First-principles data

Calculations on HgAl2Si3As4 [No. 5] (temperature: 300) with self-consistent phonons (a learned potential corrected by r2SCAN+rVV10, on DFT's structure as the potential relaxed it when warm) yield a vibrational free energy at room temperature from SCPH with an r2SCAN-corrected potential of -1.9 meV atom⁻¹, a SCPH vibrational entropy S_vib at room temperature (r2SCAN-corrected potential) of 288 J/(mol K), an onset temperature of phonon stability (SCPH, ML potential corrected to r²SCAN) of 0.0 K and a lattice anharmonicity σ at room temperature (SCPH with an r²SCAN-corrected force field, zero-point effects omitted) of 0.19. Calculations on AgZnInTe3 [No. 8] (temperature: 300) with self-consistent phonons (a learned potential corrected by r2SCAN, on DFT's structure as the potential relaxed it when warm) yield a vibrational free energy at room temperature from SCPH with an r2SCAN-corrected potential of -62.2 meV atom⁻¹, a SCPH vibrational entropy S_vib at room temperature (r2SCAN-corrected potential) of 273.6 J/(mol K), an onset temperature of phonon stability (SCPH, ML potential corrected to r²SCAN) of 0.0 K and a lattice anharmonicity σ at room temperature (SCPH with an r²SCAN-corrected force field, zero-point effects omitted) of 0.28.